LaCO (C2/m, monoclinic), La vacancy (V_La) diffusion, ion charge: 3, path: the easiest that leads in all three directions by r2SCAN on a learned potential's paths -> E_m (3D) 3.07 eV
K2CuAs (Cmcm, orthorhombic), Cu diffusing interstitially, ion charge: 1, path: the easiest that leads in all three directions by r2SCAN+rVV10 on a learned potential's paths -> E_m (3D) 0.48 eV